compound  space group  theory  dNN(Nb–C) [angstrom]  dNN(Sc–C) [angstrom]
Nb5ScC5  C2/m, #12  r2SCAN  2.12  2.26